{"formula": "HfVO4", "sg": "I-4m2", "case": "lattice parameters set to HfSnO4 values", "xc": "r2SCAN", "avg. NN distance r_NN [Å]": 2.032, "⟨d_NN⟩ (V site, 6-fold coordination) [Å]": 2.027}
{"formula": "SrPdNiGa5", "sg": "Imm2", "case": "[100]–[001] shear strain: +4.5%", "xc": "PBEsol", "avg. NN distance r_NN [Å]": 2.492, "shortest Ni–neighbor distance in the first coordination shell [Å]": 2.271, "maximum first-shell Ni–neighbour separation r_max [Å]": 2.556}
{"formula": "CaSn2", "case": "slab cut parallel to the (10-10) plane, ~12 Å thick, outermost Sn replaced by Ga", "xc": "PBEsol", "avg. NN distance r_NN [Å]": 2.873, "separation of the outermost nuclei along the surface normal [Å]": 10.98, "distance from a substituent to the closest unsubstituted atom of the slab [Å]": 2.662}
{"formula": "Hf4ZrSe10", "sg": "C2/m", "case": "sheet, 2 layers", "xc": "HSE06+D3", "avg. NN distance r_NN [Å]": 2.662, "separation of the outermost nuclei along the surface normal [Å]": 9.467, "mean interlayer d-spacing [Å]": 6.343}
{"formula": "Sr5N2S2", "sg": "C2/m", "case": "(010) surface, 9.7-Å-thick slab", "xc": "PBEsol", "avg. NN distance r_NN [Å]": 2.586, "z_max − z_min of the slab's atomic positions [Å]": 7.435, "minimum atomic pair distance r_min [Å]": 2.449}
{"formula": "Pd5Pb7", "sg": "I4mm", "case": "on the lattice of Pd5Sn7", "xc": "r2SCAN", "avg. NN distance r_NN [Å]": 2.706, "first-shell ⟨d⟩ at the Pb site [Å]": 2.928}
{"formula": "Sn3SeTe2", "sg": "P-3m1", "case": "on the lattice of Pb3SeTe2", "xc": "r2SCAN", "avg. NN distance r_NN [Å]": 3.186, "⟨d_NN⟩ (Sn site, 6-fold coordination) [Å]": 3.209}
{"formula": "Au2CdSiTe4", "sg": "I-4", "case": "lattice parameters set to Au2ZnSiTe4 values", "xc": "r2SCAN", "avg. NN distance r_NN [Å]": 2.596, "⟨d_NN⟩ (Cd site, 4-fold coordination) [Å]": 2.769}
{"formula": "SrCuO4", "sg": "P-1", "case": "(001) surface, 12.2-Å-thick slab", "xc": "r2SCAN", "avg. NN distance r_NN [Å]": 1.734, "z_max − z_min of the slab's atomic positions [Å]": 10.97, "minimum atomic pair distance r_min [Å]": 1.298}
{"formula": "RuIr8", "sg": "I4/mmm", "case": "+3% [100] uniaxial strain, lateral dimensions fixed", "xc": "r2SCAN", "avg. NN distance r_NN [Å]": 2.708, "shortest Ru–neighbor distance in the first coordination shell [Å]": 2.712, "maximum first-shell Ru–neighbour separation r_max [Å]": 2.781}